Se in P3121 was studied in PET-OMAD-S+D3(BJ) (machine-learned potential), where its cell volume equals 67.21 Å³ and its number of atoms in the cell equals 3. Mn2CoPd3Ni9 intermetallic in Cm was studied in PBEsol, where its cell volume equals 348.3 Å³ and its number of formula units Z equals 2. Ge1 Li2 O3 in Cmc21 was studied in vdW-DF2, where its volume of the unit cell equals 270.5 Å³ and its number of atoms in the cell equals 24. Within PET-MAD-S 1.6 (machine-learned potential), Pd6Au5Ag intermetallic in P2/m is found to have a volume of the unit cell (Z = 1) of 195.3 Å³.